| Crystal | Space group | Functional | Result |
|---|---|---|---|
| IrSbSe | P2_1/c, no. 14 | r2SCAN | electric field gradient Vzz at Sb 40.2 ×10²¹ V/m²; EFG asymmetry parameter η at the Sb site 0.09; magnitude of CQ(Sb) 528 MHz; highest NQR transition frequency for Sb 158 MHz; electric field gradient Vzz at Se -8.29 ×10²¹ V/m²; EFG asymmetry parameter η at the Se site 0.82 |
| Cu3Au3Al2 | Pmmm | r2SCAN | electric field gradient Vzz at Al 0.41 ×10²¹ V/m²; EFG asymmetry parameter η at the Al site 0.97; magnitude of CQ(Al) 1.44 MHz; highest NQR transition frequency for Al 0.383 MHz |